{"formula": "Ni3Ge", "sg": "Pmmn", "xc": "r2SCAN", "mean Bader charge (Ni) [e]": -0.06, "mean Bader charge (Ge) [e]": 0.17}
{"formula": "monoclinic NaPb₂BiCl₈", "sg": "P2/m, no. 10", "xc": "r²SCAN+rVV10", "mean Bader charge (Na) [e]": 0.89, "mean Bader charge (Pb) [e]": 1.35, "mean Bader charge (Bi) [e]": 1.78, "mean Bader charge (Cl) [e]": -0.67}
{"formula": "monoclinic Ce₂AtBr₅", "sg": "Pm, no. 6", "xc": "r²SCAN+U", "mean Bader charge (Ce) [e]": 1.97, "mean Bader charge (At) [e]": -0.54, "mean Bader charge (Br) [e]": -0.68}
{"formula": "orthorhombic CmVS₃", "sg": "Pnma, no. 62", "xc": "r2SCAN", "mean Bader charge (Cm) [e]": 1.86, "mean Bader charge (V) [e]": 1.50, "mean Bader charge (S) [e]": -1.12}
{"formula": "orthorhombic BaLaCuSi₃", "sg": "Fmmm, no. 69", "xc": "r2SCAN", "mean Bader charge (Ba) [e]": 1.18, "mean Bader charge (La) [e]": 1.50, "mean Bader charge (Cu) [e]": -0.53, "mean Bader charge (Si) [e]": -0.72}
{"formula": "cubic Ra₂ZnReO₆", "sg": "Fm3̄m, no. 225", "xc": "r2SCAN", "mean Bader charge (Ra) [e]": 1.64, "mean Bader charge (Zn) [e]": 1.40, "mean Bader charge (Re) [e]": 2.75, "mean Bader charge (O) [e]": -1.24}
{"formula": "monoclinic VP₄O₁₂", "sg": "C2/m, no. 12", "xc": "r²SCAN+U", "mean Bader charge (V) [e]": 2.34, "mean Bader charge (P) [e]": 3.87, "mean Bader charge (O) [e]": -1.48}
{"formula": "triclinic CoIrSe₆", "sg": "P1̄, no. 2", "xc": "r2SCAN", "mean Bader charge (Co) [e]": 0.53, "mean Bader charge (Ir) [e]": 0.22, "mean Bader charge (Se) [e]": -0.12}
{"formula": "rhombohedral PdPt₃In₄", "sg": "R3, no. 146", "xc": "r2SCAN", "mean Bader charge (Pd) [e]": -0.47, "mean Bader charge (Pt) [e]": -0.89, "mean Bader charge (In) [e]": 0.79}
{"formula": "monoclinic Pt₂Ag₃Zn₄", "sg": "C2/m, no. 12", "xc": "r2SCAN", "mean Bader charge (Pt) [e]": -0.90, "mean Bader charge (Ag) [e]": -0.06, "mean Bader charge (Zn) [e]": 0.49}
{"formula": "monoclinic NaZnCl₃", "sg": "C2/c, no. 15", "xc": "r²SCAN+rVV10", "mean Bader charge (Na) [e]": 0.88, "mean Bader charge (Zn) [e]": 1.19, "mean Bader charge (Cl) [e]": -0.69}
{"formula": "orthorhombic Sc₃As", "sg": "Pnma, no. 62", "xc": "r2SCAN", "mean Bader charge (Sc) [e]": 0.76, "mean Bader charge (As) [e]": -2.27}